DFT results

According to r2SCAN, Ti3GeO8 (C222) has an average linear thermal expansion coefficient at 1300 K of 6.9 10⁻⁶/K.
At the r2SCAN level, alpha-B shows an average linear thermal expansion coefficient at 1000 K of 7.6 10⁻⁶/K and an average linear thermal expansion coefficient at 1300 K of 7.9 10⁻⁶/K.
According to r2SCAN+rVV10, AlCuTe2 (I-42d) has an average linear thermal expansion coefficient at 1000 K of 8.8 10⁻⁶/K and an average linear thermal expansion coefficient at 1300 K of 8.8 10⁻⁶/K.
At the r2SCAN level, Co2B (I4/mcm) shows an average linear thermal expansion coefficient at 1000 K of 11.1 10⁻⁶/K.
At the r2SCAN level, Cr2MnS4 (C2/m) shows an average linear thermal expansion coefficient at 100 K of 5.8 10⁻⁶/K, an average linear thermal expansion coefficient at 200 K of 9.7 10⁻⁶/K, an average linear thermal expansion coefficient at 300 K of 11.0 10⁻⁶/K, an average linear thermal expansion coefficient at 400 K of 11.5 10⁻⁶/K, an average linear thermal expansion coefficient at 500 K of 11.7 10⁻⁶/K and an average linear thermal expansion coefficient at 700 K of 12.0 10⁻⁶/K.
According to r2SCAN, TiB (Pnma) has an average linear thermal expansion coefficient at 1000 K of 8.3 10⁻⁶/K and an average linear thermal expansion coefficient at 1300 K of 8.5 10⁻⁶/K.
At the r2SCAN level, chalcopyrite CdSiAs2 shows an average linear thermal expansion coefficient at 1000 K of 6.7 10⁻⁶/K and an average linear thermal expansion coefficient at 1300 K of 6.8 10⁻⁶/K.
According to r2SCAN, Al4SiC4 (P63mc) has an average linear thermal expansion coefficient at 1300 K of 7.6 10⁻⁶/K.
According to r2SCAN, orthorhombic perovskite GaGdO3 has an average linear thermal expansion coefficient at 1000 K of 10.0 10⁻⁶/K and an average linear thermal expansion coefficient at 1300 K of 10.1 10⁻⁶/K.
At the r2SCAN level, Sc2ZnO4 spinel shows an average linear thermal expansion coefficient at 1000 K of 9.1 10⁻⁶/K and an average linear thermal expansion coefficient at 1300 K of 9.2 10⁻⁶/K.